First-principles data

ZnCoSc2 (Cmcm, #63) / r²SCAN (remark: metallic, and in good metals electrons carry most of the heat) / ratio of bulk modulus to shear modulus: 1.61 / longitudinal speed of sound: 5.55 km s⁻¹ / transverse elastic wave velocity vt: 3.24 km s⁻¹ / mean sound speed: 3.59 km s⁻¹ / characteristic Debye temperature Θ: 415 K / lower limit of lattice thermal conductivity: 1.0 W/m·K
Hf4In2BN (P-3m1) / r²SCAN (remark: metallic, and in good metals electrons carry most of the heat) / ratio of bulk modulus to shear modulus: 1.48 / longitudinal speed of sound: 4.67 km s⁻¹ / transverse elastic wave velocity vt: 2.78 km s⁻¹ / mean sound speed: 3.08 km s⁻¹ / characteristic Debye temperature Θ: 351 K / lower limit of lattice thermal conductivity: 0.83 W/m·K
Zn2Rh4FeZr (P4/mmm, #123) / r²SCAN (remark: metallic, and in good metals electrons carry most of the heat) / ratio of bulk modulus to shear modulus: 2.29 / longitudinal speed of sound: 5.60 km s⁻¹ / transverse elastic wave velocity vt: 2.94 km s⁻¹ / mean sound speed: 3.29 km s⁻¹ / characteristic Debye temperature Θ: 404 K / lower limit of lattice thermal conductivity: 1.1 W/m·K
SnGeTeSe (R3m) / r²SCAN+rVV10 / ratio of bulk modulus to shear modulus: 2.00 / longitudinal speed of sound: 2.66 km s⁻¹ / transverse elastic wave velocity vt: 1.46 km s⁻¹ / mean sound speed: 1.62 km s⁻¹ / characteristic Debye temperature Θ: 155 K / lower limit of lattice thermal conductivity: 0.32 W/m·K